tetragonal B1 Ba3 N3 (space group P4/mmm) was studied in r2SCAN with spin–orbit coupling (remark: The undoped crystal's own electrons and holes change the coefficient by 10 μV/K or more up to 10¹⁸ per cm³ at 600 K and up to 10¹⁹ at 900 K, and the second set's often at heavier doping and lower temperature too. Those values hang on the gap, and on giving electrons and holes the same relaxation time. r2SCAN usually makes a gap too narrow. HSE06 gives these bands a gap of 1.31 eV), where its undoped Seebeck coefficient (a, 600 K) equals -216 μV/K, its undoped Seebeck coefficient (a, 900 K) equals -168 μV/K and its undoped Seebeck coefficient (c, 600 K) equals -528 μV/K.
orthorhombic Ga1 Ta1 Zn1 (space group Amm2) was studied in DFT (r2SCAN), where its reflectance (450 nm) equals 49 %, its reflectance (550 nm) equals 53 %, its reflectance (633 nm) equals 54 % and its reflectance (650 nm) equals 54 %.
Hydrogen in an interstitial position in rhombohedral Ca3 O1 Si1 (space group R-3m) was studied in r2SCAN, against HSE06's band edges, where its defect's donor level, below the conduction-band bottom equals 0.73 eV, its defect's acceptor level, above the valence-band top equals 0.48 eV, its defect's deepest level, from the nearer band edge equals 0.48 eV and its formation energy of interstitial H⁺ at the valence-band top equals 0.53 eV.
Ti2CS (space group R3m) was studied in hybrid DFT (HSE06), where its calculated band gap equals 0.00 eV. When Ti2CS (MAX phase, P63/mmc) is measured, the band gap is 0 eV (a metal, no gap).
Within r2SCAN with HSE06 band edges, N on O's site in LaV3O9 (space group P21/m) (site 4f at 0.39 0.59 0.56, in the growth that favours it most) (remark: further charges may be stable) is found to have a formation energy with Fermi level in mid gap of 4.11 eV.
Within r2SCAN+rVV10, a film of HfB12(100) [Fm-3m] on Ba2OTe(001) [P4/nmm] is found to have a shortest distance across of 2.33 Å and an interface dipole of 1.91 eV.
Within r2SCAN+rVV10, monoclinic Bi5 Ca5 Zn2 (space group C2/m) is found to have a reflectance (450 nm) of 51 %, a reflectance (550 nm) of 49 %, a reflectance (633 nm) of 48 % and a reflectance (650 nm) of 48 %.
rhombohedral Au4 C3 Ta5 (space group R-3m) was studied in DFT (r2SCAN), where its volume equals 14.7 Å³/atom.
Within r2SCAN+rVV10, triclinic C12H8Cl3NO2S (space group P-1) is found to have a volume of 11.8 Å³/atom.
C6H8N2O3 (space group P-1) was studied in r2SCAN+rVV10, where its volume equals 9.0 Å³/atom.
Within DFT (r2SCAN), hexagonal Co1 Nb4 S8 (space group P63/mmc) is found to have an electrons per atom (filled shells, Co 3d) of 7.6, a band centre from the Fermi level (filled shells, Co 3d) of -2.30 eV, an electrons per atom (filled shells, Nb 4d) of 4.1, an electrons per atom (filled shells, S 3p) of 4.4 and a band centre from the Fermi level (filled shells, S 3p) of -3.64 eV.
Eu-151 Mossbauer data on rhombohedral As2 Ba2 Eu1 O8 (space group R-3m) was studied in DFT (r2SCAN), where its isomer shift against EuF3 (Eu) equals -15.5 mm/s, its quadrupole coupling (Eu) equals -26.51 mm/s, its field gradient Vzz (Eu) equals -21.1 ×10²¹ V/m² and its field gradient's asymmetry (Eu) equals 0.00.
cubic Mg2Si (6 GPa) was studied in DFT-LDA, where its lowest optical phonon at the zone centre (negative if imaginary) equals 292.8 cm⁻¹.
Within rev-vdW-DF2, monoclinic Mo2 Se6 Ta1 (space group Cm) is found to have a formation energy of -0.72 eV/atom.
Within DFT (r2SCAN), HfReSi (space group P-62m) is found to have a calculated band gap of 0.00 eV.
hexagonal Mn1 O3 Yb1 (space group P63cm) was studied in r2SCAN+U, where its magnetic moment equals 0.47 μB/atom.